Computed values

## Sn$_{2}$As$_{2}$Se$_{5}$ [P$\bar{3}$m1, #164]
HSE06+D3 results
cell volume: 219.5 Å³
number of atoms in the cell: 9

## BiGaO$_{2}$S [P4mm, #99]
rVV10 results
unit cell volume: 84.45 Å³
number of atoms in the cell: 5
volume per atom: 16.89 Å³

## Ti$_{4}$IrCu [P4/mmm, #123]
GGA-PBEsol results
volume of the conventional unit cell (6 atoms): 89.93 Å³

## Sc3ZrNi2 [Pmc21]
r²SCAN results
unit-cell volume (12 atoms): 223.4 Å³

## Cs$_{2}$PuS$_{3}$ [P2$_{1}$/m, #11]
r²SCAN+rVV10 results
cell volume (12 atoms): 385.3 Å³

## HTT lanthanum cuprate
GGA-PBE results
volume of the conventional unit cell (14 atoms): 192.3 Å³

## ErSF [P4/nmm, #129]
r²SCAN results
remark: not the ground state
unit cell volume: 95.74 Å³
number of atoms in the cell: 6

## Co$_{3}$NiMn$_{4}$ [Im$\bar{3}$m, #229]
MEAM (force field) results
cell volume V: 182.1 Å³
number of atoms in the cell: 16
volume per atom: 11.38 Å³

## ordered Si$_{0.5}$Sn$_{0.5}$ [P6$_{3}$/mmc, #194]
r²SCAN results
unit cell volume: 89.98 Å³
number of atoms in the cell: 4
volume per atom: 22.50 Å³

## Al10Fe2Tb [Cmcm]
GGA-PBE results
volume of the conventional unit cell: 813.3 Å³
number of formula units Z: 4

## Al$_{2}$HfZn$_{3}$ [P4/mmm, #123]
PET-MAD-S 1.6 (machine-learned potential) results
volume of the conventional unit cell (Z = 1): 95.30 Å³

## Mg$_{2}$Hg$_{6}$S$_{5}$Se$_{3}$ [P3m1, #156]
PET-OMat-S+D3(BJ) (machine-learned potential) results
conventional cell volume (16 atoms): 420.4 Å³
volume per atom: 26.28 Å³

## LiMn4O8 [R-3m]
GGA-PBEsol results
unit cell volume (hexagonal axes): 409.8 Å³
number of atoms in the cell: 39

## V$_{2}$MoRe [Fm$\bar{3}$m, #225]
r²SCAN results
unit-cell volume: 224.2 Å³
number of atoms in the cell: 16
volume per atom: 14.01 Å³

## trigonal Te [P3221]
GGA-PBE results
volume of the conventional unit cell: 105.0 Å³
number of atoms in the cell: 3
volume per atom: 35.00 Å³

## tetradymite (Bi$_{2}$Te$_{2}$S)
rVV10 results
unit cell volume (hexagonal axes, 15 atoms): 491.8 Å³
volume per atom: 32.79 Å³

## LaInGa2O6 [P212121]
r²SCAN results
cell volume V (80 atoms): 962.4 Å³

## IrRuO$_{4}$ [Cmmm, #65]
GGA-PBE results
volume of the unit cell (Z = 2): 129.6 Å³
volume per atom: 10.80 Å³

## Ba [Im-3m]
GGA-PBEsol results
unit cell volume (2 atoms): 116.1 Å³

## Pb2CuO2Br [R-3m]
PBE+U results
volume of the conventional unit cell (hexagonal axes, Z = 3): 417.4 Å³

## B2 ScRu [Pm-3m]
GGA-PBE results
volume of the conventional unit cell (Z = 1): 33.08 Å³

## MnCoAsF [P4mm]
r²SCAN+rVV10 results
volume of the unit cell: 979.2 Å³
number of atoms in the cell: 72

## AuAgGa$_{2}$ [Fm$\bar{3}$m, #225]
PET-OMAD-S (machine-learned potential) results
unit cell volume (16 atoms): 270.1 Å³

## VWS4 [C2/m]
r²SCAN+D3(BJ) results
unit cell volume: 417.1 Å³
number of formula units Z: 4
volume per atom: 17.38 Å³

## MnMg2LiH6 [P-3m1]
r²SCAN results
unit cell volume: 90.70 Å³
number of atoms in the cell: 10

## B1 scandium antimonide
GGA-PBEsol results
unit-cell volume: 196.1 Å³
number of atoms in the cell: 8

## Li$_{3}$Pd$_{4}$In$_{4}$ [P3m1, #156]
r²SCAN+rVV10 results
unit cell volume: 190.4 Å³
number of atoms in the cell: 11
volume per atom: 17.31 Å³

## G-lanthanum disilicate
r²SCAN results
cell volume V: 631.4 Å³
number of atoms in the cell: 44

## C7H4I2Se [P21/m]
HSE06+D3(BJ) results
unit cell volume: 430.5 Å³
number of formula units Z: 2

## CSi$_{7}$ [R3m, #160]
PET-OMat-S (machine-learned potential) results
volume of the conventional unit cell (hexagonal axes, Z = 3): 427.6 Å³

## LaAgO2 [R-3m]
GGA-PBEsol results
unit cell volume (hexagonal axes, 12 atoms): 227.9 Å³

## Mn$_{3}$InN [Pm$\bar{3}$m, #221]
PET-OMat-S (machine-learned potential) results
conventional cell volume (5 atoms): 61.73 Å³
volume per atom: 12.35 Å³